Simulation summary

CsAgSe in P63/mmc was studied in r2SCAN+rVV10, harmonic, where its maximum phonon frequency (r2SCAN) equals 186 cm⁻¹, its vib. entropy (298 K, r2SCAN) equals 149.4 J/(mol K), its softest unstable phonon frequency calculated with the r2SCAN functional (negative, or 0 if there is none) equals 0 cm⁻¹, its one-dimensional root-mean-square displacement of silver at 0 K from r2SCAN equals 0.0482 angstrom, its average vibrational frequency of Ag (r2SCAN) equals 83 cm⁻¹ and its mean force constant of Ag from dispersion-corrected r2SCAN equals 54 N/m.